Computed values

PtPd2NiGe4 [Pm]
functional: PET-OMat-S (machine-learned potential)
unit-cell volume (8 atoms): 127.9 Å³